r²SCAN run on NaRuO3 (Pnma) finished: unit-cell volume (20 atoms) = 212.6 Å³
optB86b-vdW run on CsNdCuTe3 (P21/m) finished: unit-cell volume (12 atoms) = 436.9 Å³, volume per atom = 36.41 Å³
r²SCAN run on Rh₅Sn (No. 65) finished: unit-cell volume = 175.8 Å³, number of formula units Z = 2, volume per atom = 14.65 Å³
GGA-PBEsol run on Si4Ge3Sn (Amm2) finished: unit-cell volume = 363.9 Å³, number of atoms in the cell = 16, volume per atom = 22.74 Å³